Computed values

According to r²SCAN, LaPdZn2Si [Imm2] has an absorption cross section per unit volume of a small sphere in water from 400 to 700 nm of 22 μm²/μm³ and an absorption cross section per unit volume of a small sphere in water from 700 to 1350 nm of 5.5 μm²/μm³.

According to r2SCAN with HSE06 band edges, Cl at an interstitial site in AlN has a number of unpaired electrons in the +1 charge state of 0.00, a number of unpaired electrons in the 0 charge state of 1 and a number of unpaired electrons in the -1 charge state of 0.00.

At the r²SCAN level, a-Ge36Te27Se37 (remark: a learned potential made the glass) shows a static dielectric constant ε0 of 15.865.

According to r2SCAN+rVV10, C18H16Br2N4 [P21/c] has a hole effective mass at 34° from the a axis of 2.0 m0, a hole effective mass along the b axis of 5.4 m0 and an effective mass of holes in a direction inclined at 31° to [101] of 16 m0.

At the PBEsol level, the (010) face of Na2ZrSe3 [C2/m] (12.0 Å film) shows a mean nearest-neighbor separation of 2.700 Å, a geometric slab thickness excluding atomic radii of 11.12 Å and a minimum nearest-neighbour distance of 2.487 Å.

According to r²SCAN, Yb2Zn3Ge3 [C2/m] has a shear modulus μ of 49.9 GPa, an elastic modulus of 122 GPa, a Poisson's ratio (μ) of 0.22, a density of 8.23 g cm⁻³, a bulk modulus under hydrostatic loading of 71.8 GPa and an elastic anisotropy (universal index) of 0.19.

At the r2SCAN with HSE06 band edges level, a Zr-on-Sr antisite in Sr6ZrO8 [Fm-3m] (in the growth that favours it most) (remark: further charges may be stable) shows a formation energy (EF = Eg/2) of -1.55 eV.

According to r²SCAN, Li4TbY3S8 [R-3m] has an atomic volume of 20.5 Å³ per atom.

At the r²SCAN level, C49 ZrSi2 (+2% biaxial strain in the (010) plane) shows a calculated energy band gap of 0.00 eV. Measurements on unstrained ZrSi2 (Cmcm) find a band gap of 0 eV (metallic, no gap).

At the rev-vdW-DF2 level, RePtS2Se2 [Pm] shows a DOS within ~0.2 eV of EF of 0.568 states/eV per atom.

At the LDA level, RuNi2Al2Ge [I4/mmm] (remark: doubtful: it includes the strain energy of another functional's geometry) shows a ΔHf of -0.53 eV atom⁻¹.

At the MACE-MPA-0+D3(BJ) (machine-learned potential) level, Hf2Sn3S10 [P-3m1] shows a lowest zone-center optical phonon frequency (negative if imaginary) of 15.80 cm⁻¹.

At the r²SCAN level, the amorphous SiO2/GaP interface (remark: a learned potential made the glass; this method failed its lab check) shows a gate insulator density ρ_ins of 2.308 g cm⁻³ and an ε∞ of the gate dielectric of 2.179.

At the r²SCAN level, the (110) face of SrTiVO5 [C2/c] (outermost layer O, subsurface SrV) shows a sphere-integrated magnetic moment of the topmost vanadium atoms of 0.05 μ_B.

According to r²SCAN, Mg2TiAlB8 [P6/mmm] has an atomic volume of 9.0 Å³ per atom.

At the r²SCAN level, TiNi2Al5 [Cm] shows a DOS within ~0.2 eV of EF of 0.416 states/eV per atom.

According to r2SCAN+rVV10, a hexagonal SrPd5 (0001)/tetragonal Bi2OS2 (001) junction (remark: this method failed a lab check: work of separation) has a W_sep of 1.61 J m-2.

At the r2SCAN+rVV10 level, Sn2WO5 [P21/c] (at 600 K) shows a median speed of heat-carrying phonons along the highest-κ direction of 1.6 km s⁻¹ and a median lifetime of heat-carrying phonons along the direction of highest thermal conductivity of 5.3 ps.

According to r²SCAN, the (0001) surface of SmPdP [P63/mmc] (ending in half a plane of Sm over PdP) has an outward relaxation of surface Sm atoms relative to the slab center of -0.38 Å.

According to r²SCAN, WO3 [Pbcm] has a K0 of 161 GPa. Measurements on WO3 (P21/c) find a bulk modulus of 27 GPa.

At the derived from diffusion Monte Carlo on cohesion (with LDA's fixed nodes) and from the RPA on formation and cohesion (on r2SCAN's orbitals) level, AlSiCN [P3m1] shows a RPA underestimation of the cohesive energy of 0.27 eV atom⁻¹.

At the r2SCAN+rVV10 level, the (101) face of In2HfS3 [P21/m] shows a surface energy per unit area of 0.36 J m-2.

According to r²SCAN, HfTa2Al2 [P4/mbm] has a L* value of 72, a CIELAB red-green coordinate a* of 1, a CIELAB b* of -3 and a C* value in CIELAB color space of 3.

At the r²SCAN level, Sr2CrPt4Ge3 [P-4m2] shows a ΔHf of -0.77 eV atom⁻¹.

According to r2SCAN+rVV10, Cu2HgGeTe2Se2 [C2] has a phonon mean free path at which the normalized cumulative κL reaches 0.5 (BTE with r2SCAN, T = 300 K) of 51.5 nm and a 4-phonon to total scattering rate ratio for heat-carrying modes (phonon BTE, r2SCAN, 300 K) of 23.0 %.

At the r²SCAN level, TaNbInC [P-3m1] shows an interband ε2 at 0.5 eV of 22, an interband ε2 at 0.75 eV of 25, an interband ε2 at 1 eV of 34, an interband ε2 at 1.25 eV of 25, an interband ε2 at 1.5 eV of 15 and an interband ε2 at 2 eV of 16.

According to r2SCAN+rVV10, Cs2RbK3H6 [C2/m] has an electric field gradient Vzz at Cs of -7.48 ×10²¹ V/m², a Cs quadrupolar asymmetry parameter ηQ of 0.22, a magnitude of CQ(Cs) of 0.621 MHz, a highest pure quadrupole resonance frequency of cesium of 0.132 MHz, an electric field gradient Vzz at Rb of -3.18 ×10²¹ V/m² and a Rb quadrupolar asymmetry parameter ηQ of 0.53.

According to r²SCAN, Sc2Pd4GaAl [P4/mmm] has a shear modulus μ of 40.6 GPa, an elastic modulus of 111 GPa, a Poisson's ratio (μ) of 0.37, a density of 7.98 g cm⁻³, a bulk modulus under hydrostatic loading of 142 GPa and an elastic anisotropy (universal index) of 0.72.

At the r2SCAN with the coupling to phonons level, Sc3RuSi3 [Pnma] shows a γ (r2SCAN, with SOC correction if any) of 11.96 mJ/(mol K²).

According to HSE06 + spin-orbit coupling, hole-type charge carriers in Bi3AsTe3 [P21/m] has a Seebeck coefficient at 300 K and a carrier concentration of 1e+18 cm⁻³ of -66 μV K⁻¹, a Seebeck coefficient at 300 K and a carrier concentration of 1e+19 cm⁻³ of -55 μV K⁻¹, a Seebeck coefficient at 300 K and a carrier concentration of 1e+20 cm⁻³ of 47 μV K⁻¹ and a Seebeck coefficient at 300 K and a carrier concentration of 1e+21 cm⁻³ of 50 μV K⁻¹.

At the r²SCAN level, CaBiAsO6 [P312] (+1% biaxial strain in the (11-20) plane, other dimensions held) shows a lowest zone-center optical phonon frequency (negative if imaginary) of 109.3 cm⁻¹, an ε∞ (isotropic average) of 3.971 and a n∞ (orientational average) of 1.993.

At the MPB, on r2SCAN with the gap of HSE06 level, AgAlP2S6 [P-31c] shows a minimum wavelength for anomalous GVD in a waveguide of 644 nm.